## MgSnF6 (P-31c)
r2SCAN+rVV10 results
volume of the unit cell (16 atoms): 196.8 Å³

## Pd5AlP (palladium aluminum phosphide) (P4/mmm)
r2SCAN results
volume of the unit cell: 102.6 Å³
number of formula units Z: 1

## L21 Ni2TiSn
optB88-vdW results
volume of the unit cell: 228.3 Å³
number of atoms in the cell: 16

## Ru4C2SSe (P-6m2)
r2SCAN results
volume of the unit cell: 103.1 Å³
number of atoms in the cell: 8